We ran DFT (PBEsol) on SrAgBiSe3 (P21/m) and found that its hole mass (harmonic mean over directions) is 1.186 m_e.
When LiO2 (Pa-3) is calculated with DFT (PBEsol), the calculated band gap is 0.00 eV.